Task: estimate the r²SCAN result for CaGeO3 wollastonite in P-1.
Answer: electron mass (at 10° from the normal to the ab plane) 0.46 m_e, electron mass (at 5° from the normal to the bc plane) 0.47 m_e and electron mass (at 5° from b) 0.48 m_e

Task: estimate the r²SCAN result for the potassium sodium oxide K5NaO3 in C2/m, No. 12.
Answer: electron mass (at 18° from the normal to the bc plane) 0.49 m_e and electron mass (across that direction) 0.41 m_e

Task: estimate the r²SCAN+rVV10 result for Fr2LiBr3 in Cmcm.
Answer: electron mass (along c) 0.32 m_e, electron mass (along a) 0.33 m_e and electron mass (along b) 0.34 m_e

Task: estimate the r²SCAN result for the yttrium magnesium chromium sulfide YMgCrS4 in Imma, No. 74.
Answer: electron mass (along a) 0.68 m_e, electron mass (along b) 0.85 m_e and electron mass (along c) 2.3 m_e